{"formula": "AgCu₂C₃N₃S₃", "sg": "Cm", "xc": "HSE06", "average Cu nearest-neighbor distance [Å]": 1.932, "average Ag nearest-neighbor distance [Å]": 2.212}